Computed values

compound & symmetry & case & method & result \\
\hline
Y$_{5}$Ni$_{2}$Au & I4/mcm, tetragonal & - & DFT (r2SCAN) & energy above the hull (EAH) 29 meV/atom; E$_{coh}$ 4.59 eV/atom; ρ 6.69 g/cc; formation energy with SOC -0.442 eV/atom \\
TaNiCu2 & P4/mmm & on the lattice of TaNiAl2 & DFT (r2SCAN) & avg. NN distance r$_{NN}$ 2.591 Å; Cu-site bond length averaged over the 4 nearest neighbours 2.517 Å \\
Al$_{2}$PSb & Pmc2$_{1}$, orthorhombic & (001) plane strained biaxially by +1%, remaining dimensions unchanged & PET-OMat-S+D3(BJ) (machine-learned potential) & strain energy E$_{s}$ 2.505 meV/atom; ⟨σ$_{∥}$⟩ (tension positive) 1.614 GPa \\
AgInTe2 & P-4m2 & electrons & HSE06+SOC & Seebeck coefficient at 300 K and a carrier concentration of 1e+18 cm⁻³ -164 uV/K; Seebeck coefficient at 300 K and a carrier concentration of 1e+19 cm⁻³ -56 uV/K; Seebeck coefficient at 300 K and a carrier concentration of 1e+20 cm⁻³ -48 uV/K \\
Dy4Ir7Ge6 & Im-3m & - & DFT (r2SCAN) & number of 4p electrons per germanium atom in filled states 2.9; occupied Ge 4p band center relative to the Fermi level -3.76 eV \\
Bi2Ni6O9 & P-3 & - & r2SCAN+U & ρ 6.62 g/cc; formation energy ΔE$_{cp}$ relative to the most competing phases 122 meV/atom \\
MgZn$_{2}$HgTe$_{4}$ & Pm, monoclinic & - & vdW-DF2 & calculated smallest direct gap 0.590 eV \\
Ta$_{2}$CoAl$_{3}$ & R-3m, rhombohedral & neutral Al on the Ta site (Al$_\text{Ta}$), 24-atom host supercell & DFT (r2SCAN) & average DOS within approximately ±0.4 eV of the Fermi level 0.612 states/eV per atom \\
Pt & I4/mmm, tetragonal & - & DFT (r2SCAN) & Pt-5d N(E$_{F}$) per eV per Pt atom 0.90 \\
Hf2Co3Si4 & Pbcn & - & DFT (r2SCAN) & volume 13.0 Å³ per atom \\
CuIn$_{3}$N$_{2}$S$_{2}$ & P-4m2, tetragonal & - & LAK & calculated VBM–CBM gap 0.00 eV \\
Pd$_{5}$AuAs & P4/mmm, tetragonal & - & DFT (r2SCAN) & DOS at E$_{F}$ with SOC 0.44 per eV per atom \\